Calculated properties

We ran r2SCAN+D3(BJ) on HfSn2S5Se (P3m1) and found that its volume of the conventional unit cell is 210.0 Å³ and its number of formula units Z is 1. When the Zr-V-Ni compound Zr<sub>2</sub>VNi (P4/mmm, tetragonal) is calculated with r²SCAN, the unit cell volume (4 atoms) is 70.52 Å³. We ran r2SCAN+rVV10 on the silver magnesium chloride AgMg<sub>3</sub>Cl<sub>8</sub> (C2/m, monoclinic) and found that its volume of the conventional unit cell is 540.0 Å³ and its number of atoms in the cell is 24. When the titanium cadmium nitride Ti<sub>2</sub>CdN<sub>2</sub> (P4mm, tetragonal) is calculated with GGA-PBE, the volume of the conventional unit cell (Z = 1) is 83.06 Å³. We ran LDA+SOC on Y<sub>6</sub>Sb<sub>3</sub>Te<sub>2</sub>Se (C2/m, monoclinic) and found that its unit cell volume (24 atoms) is 642.7 Å³. We ran r²SCAN on Fe2Pt8Cu (C2/m) and found that its volume of the conventional unit cell is 320.8 Å³ and its number of atoms in the cell is 22. When Ti<sub>2</sub>La<sub>3</sub>N<sub>3</sub>O<sub>4</sub> (I-4m2, tetragonal) is calculated with MACE-MPA-0 (machine-learned potential), the volume of the conventional unit cell (24 atoms) is 322.9 Å³ and the volume per atom is 13.45 Å³. When In6AsPO8 (P23) is calculated with GGA-PBEsol, the unit-cell volume is 280.8 Å³, the number of formula units Z is 1 and the volume per atom is 17.55 Å³.